{"compound": "BiLa2Te", "space_group": "R-3m, No. 166", "system": "spin-orbit: if heavy", "method": "the Boltzmann equation for a metal (r2SCAN, scaled by Ziman's formula, with PBEsol's spin-orbit correction)", "Ziman resistivity ρe-ph at T = 77 K (r²SCAN plus SOC correction, if any) [μΩ cm]": 5.71}
{"compound": "ReTi2B2", "space_group": "P4/mbm, No. 127", "method": "the Boltzmann equation for a metal (r2SCAN, scaled by Ziman's formula, with PBEsol's spin-orbit correction)", "Ziman resistivity ρe-ph at T = 77 K (r²SCAN plus SOC correction, if any) [μΩ cm]": 0.64}